Formula	Symmetry	Functional	Cell volume (10 atoms) [Å³]
K3OI	P63/mmc	DFT-PBE	351.3